* glassy B0.35C0.65 (2.583 g/cm3): r²SCAN+rVV10 (remark: a learned potential made the glass; this method failed its lab check; its conductivities tend to be low) kAF (T = 100 K) 0.469 W/m·K, kAF (T = 150 K) 0.880 W/m·K, kAF (T = 200 K) 1.29 W/m·K, kAF (T = 250 K) 1.65 W/m·K, kAF (T = 400 K) 2.38 W/m·K, kAF (T = 500 K) 2.66 W/m·K
* amorphous B47Al33Si20 oxide: r²SCAN+rVV10 (remark: a learned potential made the glass; this method failed its lab check; its conductivities tend to be low) kAF (T = 600 K) 0.947 W/m·K
* 72.6HfO2–27.4Ta2O5 glass (mol%): r²SCAN+rVV10 (remark: a learned potential made the glass; this method failed its lab check; its conductivities tend to be low) kAF (T = 600 K) 0.872 W/m·K
* amorphous Hf62La38 oxide: r²SCAN+rVV10 (remark: a learned potential made the glass; this method failed its lab check; its conductivities tend to be low) kAF (T = 600 K) 0.893 W/m·K
* amorphous Y39Ta36Ti25 oxide: r²SCAN+rVV10 (remark: a learned potential made the glass; this method failed its lab check; its conductivities tend to be low) kAF (T = 100 K) 0.417 W/m·K, kAF (T = 150 K) 0.575 W/m·K, kAF (T = 200 K) 0.690 W/m·K, kAF (T = 250 K) 0.772 W/m·K, kAF (T = 400 K) 0.906 W/m·K, kAF (T = 500 K) 0.948 W/m·K
* amorphous B67H24N9 at 1.426 g/cm³: r²SCAN+rVV10 (remark: a learned potential made the glass; this method failed its lab check; its conductivities tend to be low) kAF (T = 100 K) 0.244 W/m·K, kAF (T = 150 K) 0.364 W/m·K, kAF (T = 200 K) 0.469 W/m·K, kAF (T = 250 K) 0.556 W/m·K, kAF (T = 400 K) 0.725 W/m·K, kAF (T = 500 K) 0.787 W/m·K
* glassy Ta0.59Al0.18Zr0.18Si0.05O2.205: r²SCAN+rVV10 (remark: a learned potential made the glass; this method failed its lab check; its conductivities tend to be low) kAF (T = 600 K) 0.888 W/m·K
* glassy As0.07Se0.93: r²SCAN+rVV10 (remark: a learned potential made the glass; this method failed its lab check; its conductivities tend to be low) kAF (T = 600 K) 0.133 W/m·K
* glassy Hf0.56Nb0.44O2.22: r²SCAN+rVV10 (remark: a learned potential made the glass; this method failed its lab check; its conductivities tend to be low) kAF (T = 600 K) 0.906 W/m·K
* glassy Ge0.32Te0.35S0.33: r²SCAN+rVV10 (remark: a learned potential made the glass; this method failed its lab check; its conductivities tend to be low) kAF (T = 100 K) 0.126 W/m·K, kAF (T = 150 K) 0.135 W/m·K, kAF (T = 200 K) 0.139 W/m·K, kAF (T = 250 K) 0.141 W/m·K, kAF (T = 400 K) 0.143 W/m·K, kAF (T = 500 K) 0.144 W/m·K
* glassy In0.12As0.26Te0.62: r²SCAN+rVV10 (remark: a learned potential made the glass; this method failed its lab check; its conductivities tend to be low) kAF (T = 600 K) 0.136 W/m·K
* glassy Zr0.63Hf0.37Ox: r²SCAN+rVV10 (remark: a learned potential made the glass; this method failed its lab check; its conductivities tend to be low) kAF (T = 600 K) 1.12 W/m·K
* glassy Ta0.58Bi0.19Ti0.16Hf0.07O2.195: r²SCAN+rVV10 (remark: a learned potential made the glass; this method failed its lab check; its conductivities tend to be low) kAF (T = 600 K) 0.813 W/m·K
* amorphous Sb26Ge20S49Se5: r²SCAN+rVV10 (remark: a learned potential made the glass; this method failed its lab check; its conductivities tend to be low) kAF (T = 600 K) 0.181 W/m·K
* glassy Ge0.14Sb0.2Se0.66: r²SCAN+rVV10 (remark: a learned potential made the glass; this method failed its lab check; its conductivities tend to be low) kAF (T = 100 K) 0.131 W/m·K, kAF (T = 150 K) 0.138 W/m·K, kAF (T = 200 K) 0.141 W/m·K, kAF (T = 250 K) 0.143 W/m·K, kAF (T = 400 K) 0.145 W/m·K, kAF (T = 500 K) 0.145 W/m·K
* glassy Ti0.65Hf0.35O2: r²SCAN+rVV10 (remark: a learned potential made the glass; this method failed its lab check; its conductivities tend to be low) kAF (T = 600 K) 1.19 W/m·K
* glassy Si0.7N0.13O0.09H0.08 (2.172 g/cm3): r²SCAN+rVV10 (remark: a learned potential made the glass; this method failed its lab check; its conductivities tend to be low) kAF (T = 600 K) 0.664 W/m·K
* glassy Si0.25Te0.4Se0.35: r²SCAN+rVV10 (remark: a learned potential made the glass; this method failed its lab check; its conductivities tend to be low) kAF (T = 600 K) 0.120 W/m·K
* glassy Zn0.19Te0.81O1.81: r²SCAN+rVV10 (remark: a learned potential made the glass; this method failed its lab check; its conductivities tend to be low) kAF (T = 100 K) 0.305 W/m·K, kAF (T = 150 K) 0.385 W/m·K, kAF (T = 200 K) 0.441 W/m·K, kAF (T = 250 K) 0.481 W/m·K, kAF (T = 400 K) 0.547 W/m·K, kAF (T = 500 K) 0.568 W/m·K
* glassy Ge–Se (25 at.% Ge and 75 at.% Se): r²SCAN+rVV10 (remark: a learned potential made the glass; this method failed its lab check; its conductivities tend to be low) kAF (T = 600 K) 0.145 W/m·K
* glassy As0.23Sb0.34Se0.43: r²SCAN+rVV10 (remark: a learned potential made the glass; this method failed its lab check; its conductivities tend to be low) kAF (T = 100 K) 0.150 W/m·K, kAF (T = 150 K) 0.158 W/m·K, kAF (T = 200 K) 0.162 W/m·K, kAF (T = 250 K) 0.164 W/m·K, kAF (T = 400 K) 0.166 W/m·K, kAF (T = 500 K) 0.166 W/m·K
* glassy Si–N (85 at.% Si and 15 at.% N, 2.255 g/cm3): r²SCAN+rVV10 (remark: a learned potential made the glass; this method failed its lab check; its conductivities tend to be low) kAF (T = 100 K) 0.437 W/m·K, kAF (T = 150 K) 0.583 W/m·K, kAF (T = 200 K) 0.665 W/m·K, kAF (T = 250 K) 0.714 W/m·K, kAF (T = 400 K) 0.777 W/m·K, kAF (T = 500 K) 0.794 W/m·K
* amorphous Zn33Ga30In23Al14 oxide: r²SCAN+rVV10 (remark: a learned potential made the glass; this method failed its lab check; its conductivities tend to be low) kAF (T = 100 K) 0.432 W/m·K, kAF (T = 150 K) 0.560 W/m·K, kAF (T = 200 K) 0.645 W/m·K, kAF (T = 250 K) 0.704 W/m·K, kAF (T = 400 K) 0.797 W/m·K, kAF (T = 500 K) 0.826 W/m·K
* glassy Ge–S (50 at.% Ge and 50 at.% S): r²SCAN+rVV10 (remark: a learned potential made the glass; this method failed its lab check; its conductivities tend to be low) kAF (T = 100 K) 0.210 W/m·K, kAF (T = 150 K) 0.234 W/m·K, kAF (T = 200 K) 0.246 W/m·K, kAF (T = 250 K) 0.253 W/m·K, kAF (T = 400 K) 0.260 W/m·K, kAF (T = 500 K) 0.262 W/m·K